1. CsCl-type LiAg (Pm-3m): LAK unit-cell volume 34.37 Å³, number of atoms in the cell 2